Simulation summary

compound & space group & functional & unit cell volume [Å³] & number of formula units Z & volume per atom [Å³] \\
\hline
Zn4B6O13 & I-43m & HSE06 & 416.3 & 2 & 9.050 \\